Computed values

Calculations on CdHgS₂ [#33] with r²SCAN yield a unit cell volume of 411.5 Å³ and a number of formula units Z of 4.
With r²SCAN+rVV10, we obtain for K₅BiO [#71] a unit cell volume of 471.2 Å³, a number of formula units Z of 2 and a volume per atom of 33.66 Å³.
Calculations on Mg₃S₂Se [#71] with GGA-PBEsol yield a unit-cell volume of 219.6 Å³, a number of formula units Z of 2 and a volume per atom of 18.30 Å³.
Calculations on SrSnO₃ [#148] with GGA-PBEsol yield a volume of the conventional unit cell (hexagonal axes, 30 atoms) of 440.9 Å³ and a volume per atom of 14.70 Å³.
With SevenNet-0 (machine-learned potential), we obtain for Zr2AlC MAX phase [P63/mmc] a cell volume of 140.7 Å³ and a number of formula units Z of 2.
With HSE, we obtain for ordered Sr₂Zn₀.₅Cd₀.₅Sn₂OS₆ [#81] a unit cell volume of 616.7 Å³, a number of atoms in the cell of 24 and a volume per atom of 25.69 Å³.
With PET-OMat-S (machine-learned potential), we obtain for ZrRuCoGa [#216] a conventional cell volume (Z = 4) of 236.7 Å³.
Calculations on BaSrAgBi [#216] with r²SCAN yield a volume of the conventional unit cell of 557.9 Å³, a number of formula units Z of 4 and a volume per atom of 34.87 Å³.
Calculations on HfTiO4 [Pc] with PBE+rVV10L yield a volume of the unit cell of 131.0 Å³ and a number of atoms in the cell of 12.
With r²SCAN+D3(BJ)-ATM, we obtain for CsNa2BiBr6 [R3] a unit-cell volume (hexagonal axes, 30 atoms) of 1037 Å³.
Calculations on Nb₂Si₃C₅ [#160] with GGA-PBEsol yield a cell volume (hexagonal axes, 30 atoms) of 352.1 Å³ and a volume per atom of 11.74 Å³.
With r²SCAN, we obtain for VNi₁₂Ge₃ [#229] a unit cell volume (32 atoms) of 351.4 Å³ and a volume per atom of 10.98 Å³.